## Cu3Te2 (space group P4mm), on the lattice of Ag3Te2
HSEsol+SOC results
remark: doubtful: a control may not isolate what it is meant to, or may not be quite as described
density of states within about 0.2 eV of the Fermi level: 0.346 states/eV per atom